Simulation summary

DFT-PBEsol predicts that germanium telluride (GeTe) (P6₃/mmc) has a cell volume of 104.1 Å³ and a number of atoms in the cell of 4.

rigid-ion Morse (force field) gives O8 Si1 Sn3 (Immm) a cell volume of 265.4 Å³ and a number of formula units Z of 2.

DFT-r2SCAN predicts that Mg2CdZnTe4 (I-4) has a cell volume of 525.8 Å³, a number of atoms in the cell of 16 and a volume per atom of 32.86 Å³.

SevenNet-l3i5 (machine-learned potential) gives Al1 Mo2 N6 Zr3 (P3m1) a cell volume (12 atoms) of 133.9 Å³ and a volume per atom of 11.16 Å³.

r²SCAN+rVV10 gives O6 Si2 Sn1 (C2) a cell volume of 244.3 Å³ and a number of atoms in the cell of 18.

MS1 predicts that C2 Ta2 V1 (R3̄m) has a cell volume (hexagonal axes) of 177.0 Å³ and a number of formula units Z of 3.

DFT-r2SCAN gives KCdSbCl6 (P312) a cell volume of 278.6 Å³, a number of formula units Z of 1 and a volume per atom of 30.96 Å³.

r²SCAN+rVV10 gives Cu1 Hg2 Te3 (Imm2) a cell volume of 368.9 Å³ and a number of formula units Z of 2.